{"compound": "cubic F3HgTl", "space_group": "Pm-3m", "method": "HSE06", "atomic volume [Å^3/atom]": 19.0}